First-principles data

compound, symmetry, functional, unit cell volume (Z = 4) [Å³], volume per atom [Å³]
V2Pd5, #15, PET-OMat-S (machine-learned potential), 413.1, 14.75